Calculated properties

BaGe2P2 in P42mc by r2SCAN -> electron Frohlich coupling 0.559, electron polaron binding 12 meV, electron polaron mass 0.35 m_e, hole Frohlich coupling 0.577, hole polaron binding 13 meV, hole polaron mass 0.38 m_e
Na2In2TeS6 in C2/m by r2SCAN -> electron density of states mass 1.3 m_e, effective density of conduction states at 300 K 3.5e+19 per cm³, distance to the next conduction band 0.22 eV, hole mass 1.3 m_e, hole density of states mass 3.7 m_e, effective density of valence states at 300 K 1.8e+20 per cm³